the RPA on a reaction (on r2SCAN's orbitals) predicts that rhombohedral K2LiAlH6 (space group R-3m, No. 166) has a mean energy to give off all its H2 by the RPA of 1.09 eV per molecule.